First-principles data

Sb₂Te₃ (space group Pnma, #62) by r²SCAN+rVV10 → total spin moment 0.00 μB per formula unit